Crystal, Symmetry, Method, Result
CuCl4, C2/m, r²SCAN+D3(BJ), cell volume (20 atoms) 513.2 Å³; volume per atom 25.66 Å³
Pb4Sn3S6Se, Cm, SG4, cell volume 698.5 Å³; number of formula units Z 2; volume per atom 24.95 Å³
NbSe3, P21/m, r²SCAN+rVV10, cell volume 522.0 Å³; number of formula units Z 6
Sn3Ge3Si6N16, P1, DFT-r2SCAN, cell volume 343.7 Å³; number of formula units Z 1